Calculations on CuGaSn2O6 [R3] with GGA-PBEsol yield a volume of the conventional unit cell (hexagonal axes) of 341.1 Å³ and a number of atoms in the cell of 30.